Simulation summary

Q: What does r2SCAN give for Sr2Ca2Zn3 in R-3m?
A: The formation energy is -0.14 eV/atom.

Task: estimate the HSEsol result for Cu<sub>24</sub>P<sub>7</sub>NSe<sub>16</sub>S<sub>16</sub> in Cm.
Answer: formation energy -0.27 eV/atom